Computed values

When Er [#194] is calculated with PBEsol, the unit cell volume is 59.66 Å³ and the number of atoms in the cell is 2. We ran HSE06 on Ca3Pb2Ga2SiO12 [I41/acd] and found that its volume of the conventional unit cell is 2034 Å³ and its number of formula units Z is 8. We ran PBEsol on CaGeIn4O8 [R3m] and found that its cell volume V (hexagonal axes) is 579.1 Å³ and its number of formula units Z is 3. When Ti₂ZnAl [#123] is calculated with r2SCAN, the volume of the unit cell (Z = 1) is 62.37 Å³. We ran r2SCAN on Ca2Cu [Pnma] and found that its unit cell volume is 366.6 Å³ and its number of formula units Z is 4. When Ge2Pb7C [R3m] is calculated with r2SCAN, the unit cell volume (hexagonal axes) is 988.1 Å³ and the number of atoms in the cell is 30. We ran rev-vdW-DF2 on CuSn3Zn2O6 [Cmm2] and found that its cell volume is 426.7 Å³ and its number of atoms in the cell is 24. When Li₆AgPdGa₄Al₆ [#189] is calculated with BEEF-vdW, the cell volume V is 289.3 Å³ and the number of atoms in the cell is 18. When K₂SiB₆P [#166] is calculated with r2SCAN+rVV10, the volume of the conventional unit cell (hexagonal axes, 60 atoms) is 853.8 Å³. We ran PBE on B2AsN [P-4m2] and found that its unit cell volume (4 atoms) is 38.76 Å³. When Fe₃GaZn₂ [#191] is calculated with r2SCAN (remark: not the ground state), the unit cell volume (6 atoms) is 91.71 Å³. We ran r2SCAN+U on Ag₂CuBrCl₃ [#166] and found that its unit cell volume (hexagonal axes) is 958.4 Å³ and its number of formula units Z is 6.